At the r²SCAN level, SnCdAg₂Te₄ (I4̄2m) (uniaxially strained by -2% along [001]) shows an absorption edge at α = 10 μm⁻¹ of 1.166 eV, an optical reflectance for 589 nm light of 25.04 %, a refractive index at a wavelength of 589 nm of 2.812, an optical extinction coefficient at a wavelength of 589 nm of 0.688, a refractive index at a wavelength of 193 nm of 1.494 and an optical extinction coefficient at a wavelength of 193 nm of 2.095. According to r²SCAN, Bi₂Ca₅O₂ (P4/mmm) (+1.2% equibiaxial strain in (001)) has an absorption edge at α = 10 μm⁻¹ of 1.883 eV, an optical reflectance for 589 nm light of 29.44 %, a refractive index at a wavelength of 589 nm of 3.223, an optical extinction coefficient at a wavelength of 589 nm of 0.661, a refractive index at a wavelength of 193 nm of 1.295 and an optical extinction coefficient at a wavelength of 193 nm of 1.688. According to DSH, Cs₃SF (Pm3̄m) (keeping the Rb₃SF lattice) (remark: doubtful: the result may have an error that comes from the set-up or the analysis) has an absorption edge at α = 10 μm⁻¹ of 4.809 eV, an optical reflectance for 589 nm light of 9.584 %, a refractive index at a wavelength of 589 nm of 1.897, a refractive index at a wavelength of 193 nm of 2.134 and an optical extinction coefficient at a wavelength of 193 nm of 1.101. At the HSE06+D3(BJ) level, InSbSSe₂ (P3m1) (uniaxially strained by -1% along [112̄0]) shows an absorption edge at α = 10 μm⁻¹ of 1.947 eV, an optical reflectance for 589 nm light of 45.05 %, a refractive index at a wavelength of 589 nm of 4.925, an optical extinction coefficient at a wavelength of 589 nm of 0.864, a refractive index at a wavelength of 193 nm of 1.061 and an optical extinction coefficient at a wavelength of 193 nm of 1.941. At the r2SCANh level, SrCrO4 (Pnma) (on the lattice of BaCrO4) shows an absorption edge at α = 10 μm⁻¹ of 3.698 eV, an optical reflectance for 589 nm light of 13.35 %, a refractive index at a wavelength of 589 nm of 2.151, an optical extinction coefficient at a wavelength of 589 nm of 0.000, a refractive index at a wavelength of 193 nm of 1.798 and an optical extinction coefficient at a wavelength of 193 nm of 0.966. In the lab, unstrained SrCrO4 (P21/c) shows a refractive index of 2.01. According to HSEsol, Cu₃La₃Sb₄ (I4̄3d) has an absorption edge at α = 10 μm⁻¹ of 1.327 eV, an optical reflectance for 589 nm light of 53.82 %, a refractive index at a wavelength of 589 nm of 4.592, an optical extinction coefficient at a wavelength of 589 nm of 2.916, a refractive index at a wavelength of 193 nm of 1.175 and an optical extinction coefficient at a wavelength of 193 nm of 2.345. At the HSE06 level, FeCuP2O6 (R3) (remark: doubtful: the cells may be in different spin or electronic states, so their differences needn't come from the stated change) shows an absorption edge at α = 10 μm⁻¹ of 1.621 eV, an optical reflectance for 589 nm light of 44.95 %, a refractive index at a wavelength of 589 nm of 2.673, an optical extinction coefficient at a wavelength of 589 nm of 2.436, a refractive index at a wavelength of 193 nm of 1.390 and an optical extinction coefficient at a wavelength of 193 nm of 0.503. At the r²SCAN level, GaIn₄B₂P₇ (Imm2) shows an absorption edge at α = 10 μm⁻¹ of 2.354 eV, an optical reflectance for 589 nm light of 34.26 %, a refractive index at a wavelength of 589 nm of 3.797, an optical extinction coefficient at a wavelength of 589 nm of 0.306, a refractive index at a wavelength of 193 nm of 1.480 and an optical extinction coefficient at a wavelength of 193 nm of 2.756. According to r²SCAN, Rb₃SF (Pm3̄m) has an absorption edge at α = 10 μm⁻¹ of 3.835 eV, an optical reflectance for 589 nm light of 9.765 %, a refractive index at a wavelength of 589 nm of 1.909, an optical extinction coefficient at a wavelength of 589 nm of 0.000, a refractive index at a wavelength of 193 nm of 1.116 and an optical extinction coefficient at a wavelength of 193 nm of 0.699. At the r2SCANh level, TiSnO4 (P2/c) (1 + 1 superlattice) shows an absorption edge at α = 10 μm⁻¹ of 4.497 eV, an optical reflectance for 589 nm light of 14.68 %, a refractive index at a wavelength of 589 nm of 2.242, an optical extinction coefficient at a wavelength of 589 nm of 0.000, a refractive index at a wavelength of 193 nm of 2.175 and an optical extinction coefficient at a wavelength of 193 nm of 1.038. According to r2SCAN+D3(BJ), Zr₂SOH₂Br₂ (Pm) has an absorption edge at α = 10 μm⁻¹ of 3.014 eV, an optical reflectance for 589 nm light of 21.55 %, a refractive index at a wavelength of 589 nm of 2.733, an optical extinction coefficient at a wavelength of 589 nm of 0.000, a refractive index at a wavelength of 193 nm of 2.154 and an optical extinction coefficient at a wavelength of 193 nm of 1.751. According to r2SCAN+rVV10, SnPbO₃ (C2/m) has an absorption edge at α = 10 μm⁻¹ of 3.216 eV, an optical reflectance for 589 nm light of 16.82 %, a refractive index at a wavelength of 589 nm of 2.390, an optical extinction coefficient at a wavelength of 589 nm of 0.000, a refractive index at a wavelength of 193 nm of 2.185 and an optical extinction coefficient at a wavelength of 193 nm of 1.104.